r2SCAN meta-GGA run on SnAu2Er2 (P42/mnm, No. 136) finished: unscreened Drude plasma energy = 3.29 eV, lowest of the three principal unscreened plasma energies = 2.81 eV, lowest-energy plasmon = 14.18 eV, solar-weighted absorptance of an optically thick sample = 37 %, visible light transmission (VLT) through a 10 nm film = 19 %, width of the hyperbolic frequency range = 0.00 eV
HSE06 hybrid DFT run on rhombohedral lanthanum aluminium oxide, (H_i + N_O) complex finished: total magnetization for charge state q = +5 = 1 μB, total magnetization for charge state q = +4 = 0 μB, total magnetization for charge state q = 0 = 0 μB, total magnetization for charge state q = -2 = 0 μB